First-principles data

Within r²SCAN+U+rVV10, CoMnO4 (space group Pmc2_1) is found to have an elastic shear modulus of 47.0 GPa, a Young's modulus (Y) of 117 GPa, a transverse contraction ratio of 0.25, a mass per unit volume of 4.84 g/cc, a bulk modulus (K) of 45.0 GPa and a Ranganathan–Ostoja-Starzewski anisotropy index of 11.
Within DFT (r2SCAN), ordered CaHf0.5Zr0.5N2 (space group P2/m) is found to have an elastic shear modulus of 137 GPa, a Young's modulus (Y) of 327 GPa, a transverse contraction ratio of 0.19, a mass per unit volume of 6.42 g/cc, a bulk modulus (K) of 178 GPa and a Ranganathan–Ostoja-Starzewski anisotropy index of 0.07.
Within DFT (r2SCAN), Mg2PtIrO8 (space group Cmmm) is found to have an elastic shear modulus of 73.1 GPa, a Young's modulus (Y) of 190 GPa, a transverse contraction ratio of 0.30, a mass per unit volume of 7.16 g/cc, a bulk modulus (K) of 153 GPa and a Ranganathan–Ostoja-Starzewski anisotropy index of 3.0.
Within DFT (r2SCAN), Nd2As4O9 (space group P-1) is found to have an elastic shear modulus of 25.6 GPa, a Young's modulus (Y) of 61.9 GPa, a transverse contraction ratio of 0.21, a mass per unit volume of 5.10 g/cc, a bulk modulus (K) of 27.7 GPa and a Ranganathan–Ostoja-Starzewski anisotropy index of 2.5.
Dy(HCO2)3 (space group R3m) was studied in DFT (r2SCAN), where its elastic shear modulus equals 39.2 GPa, its Young's modulus (Y) equals 103 GPa, its transverse contraction ratio equals 0.32, its mass per unit volume equals 4.05 g/cc, its bulk modulus (K) equals 94.1 GPa and its Ranganathan–Ostoja-Starzewski anisotropy index equals 0.30.
Y4Bi2PTe (space group P2/m) was studied in r²SCAN+rVV10, where its elastic shear modulus equals 43.5 GPa, its Young's modulus (Y) equals 108 GPa, its transverse contraction ratio equals 0.24, its mass per unit volume equals 6.83 g/cc, its bulk modulus (K) equals 69.4 GPa and its Ranganathan–Ostoja-Starzewski anisotropy index equals 0.96.
CrCoAlB2 (space group Amm2) was studied in DFT (r2SCAN), where its elastic shear modulus equals 141 GPa, its Young's modulus (Y) equals 342 GPa, its transverse contraction ratio equals 0.21, its mass per unit volume equals 5.72 g/cc, its bulk modulus (K) equals 196 GPa and its Ranganathan–Ostoja-Starzewski anisotropy index equals 0.17.
Ru6ZnAl5 (space group Immm) was studied in DFT (r2SCAN), where its elastic shear modulus equals 113 GPa, its Young's modulus (Y) equals 289 GPa, its transverse contraction ratio equals 0.28, its mass per unit volume equals 8.41 g/cc, its bulk modulus (K) equals 219 GPa and its Ranganathan–Ostoja-Starzewski anisotropy index equals 0.38.
Heusler Cu2ZrAl (space group Fm-3m) was studied in DFT (r2SCAN), where its elastic shear modulus equals 55 GPa and its Young's modulus (Y) equals 147 GPa.
Within DFT (r2SCAN), La2AgGaS5 (space group Cmc2_1) is found to have an elastic shear modulus of 29.7 GPa, a Young's modulus (Y) of 77.6 GPa, a transverse contraction ratio of 0.31, a mass per unit volume of 5.11 g/cc, a bulk modulus (K) of 64.2 GPa and a Ranganathan–Ostoja-Starzewski anisotropy index of 0.47.
Within r²SCAN+rVV10, MgAl3NOF12 (space group Cm) is found to have an elastic shear modulus of 47 GPa and a Young's modulus (Y) of 115 GPa.
Gd5Pt2In4 (space group Pbam) was studied in DFT (r2SCAN), where its elastic shear modulus equals 36.1 GPa, its Young's modulus (Y) equals 92.9 GPa, its transverse contraction ratio equals 0.29, its mass per unit volume equals 9.93 g/cc, its bulk modulus (K) equals 73.1 GPa and its Ranganathan–Ostoja-Starzewski anisotropy index equals 0.36.
Y6SnTe3S2 (space group C2/m) was studied in r²SCAN+rVV10, where its elastic shear modulus equals 42.3 GPa, its Young's modulus (Y) equals 106 GPa, its transverse contraction ratio equals 0.26, its mass per unit volume equals 5.76 g/cc, its bulk modulus (K) equals 72.3 GPa and its Ranganathan–Ostoja-Starzewski anisotropy index equals 1.4.
Within DFT (r2SCAN), UNi4Sn (space group F-43m) is found to have an elastic shear modulus of 48.4 GPa, a Young's modulus (Y) of 132 GPa, a transverse contraction ratio of 0.36, a mass per unit volume of 11.4 g/cc, a bulk modulus (K) of 159 GPa and a Ranganathan–Ostoja-Starzewski anisotropy index of 0.20.
Ta5Ru6Ge (space group Immm) was studied in DFT (r2SCAN), where its elastic shear modulus equals 95.0 GPa, its Young's modulus (Y) equals 255 GPa, its transverse contraction ratio equals 0.34, its mass per unit volume equals 14.3 g/cc, its bulk modulus (K) equals 267 GPa and its Ranganathan–Ostoja-Starzewski anisotropy index equals 0.13.
Within DFT (r2SCAN), Ge(SeO3)2 (space group P2_1/c) is found to have an elastic shear modulus of 29.2 GPa, a Young's modulus (Y) of 71.7 GPa, a transverse contraction ratio of 0.23, a mass per unit volume of 4.26 g/cc, a bulk modulus (K) of 38.6 GPa and a Ranganathan–Ostoja-Starzewski anisotropy index of 3.9. Measurements on Ge(SeO3)2 (P21/c) find a density of 4.336 g/cm³ (α, monoclinic, single crystal, X-ray density from lattice parameters).
Y6SbS5 (space group C2/m) was studied in DFT (r2SCAN), where its elastic shear modulus equals 48.8 GPa, its Young's modulus (Y) equals 124 GPa, its transverse contraction ratio equals 0.27, its mass per unit volume equals 5.00 g/cc, its bulk modulus (K) equals 89.6 GPa and its Ranganathan–Ostoja-Starzewski anisotropy index equals 1.6.
CrRh2O6 (space group P4_2/mnm) was studied in DFT (r2SCAN), where its elastic shear modulus equals 104 GPa, its Young's modulus (Y) equals 274 GPa, its transverse contraction ratio equals 0.32, its mass per unit volume equals 6.48 g/cc, its bulk modulus (K) equals 249 GPa and its Ranganathan–Ostoja-Starzewski anisotropy index equals 3.3.
Within DFT (r2SCAN), Co2Pt3 (space group I4/mmm) is found to have an elastic shear modulus of 98.6 GPa, a Young's modulus (Y) of 260 GPa, a transverse contraction ratio of 0.32, a mass per unit volume of 17 g/cc, a bulk modulus (K) of 236 GPa and a Ranganathan–Ostoja-Starzewski anisotropy index of 0.97.
Within DFT (r2SCAN), MgV2O6 (space group P-1) is found to have an elastic shear modulus of 53 GPa and a Young's modulus (Y) of 134 GPa.
Within r²SCAN+rVV10, SrCd2As2 (space group P-3m1) is found to have an elastic shear modulus of 33 GPa and a Young's modulus (Y) of 82 GPa.
Within DFT (r2SCAN), Ba4Pt3Au (space group Pmm2) is found to have an elastic shear modulus of 17.2 GPa, a Young's modulus (Y) of 45.6 GPa, a transverse contraction ratio of 0.33, a mass per unit volume of 9.05 g/cc, a bulk modulus (K) of 43.9 GPa and a Ranganathan–Ostoja-Starzewski anisotropy index of 0.21.
Within DFT (r2SCAN), LaHfGe3 (space group P63/mmc) is found to have an elastic shear modulus of 62.2 GPa, a Young's modulus (Y) of 154 GPa, a transverse contraction ratio of 0.23, a mass per unit volume of 8.12 g/cc, a bulk modulus (K) of 95.9 GPa and a Ranganathan–Ostoja-Starzewski anisotropy index of 0.05.
Within DFT (r2SCAN), ScNiPtCu (space group Pmmm) is found to have an elastic shear modulus of 69.6 GPa, a Young's modulus (Y) of 183 GPa, a transverse contraction ratio of 0.32, a mass per unit volume of 10.8 g/cc, a bulk modulus (K) of 167 GPa and a Ranganathan–Ostoja-Starzewski anisotropy index of 0.36.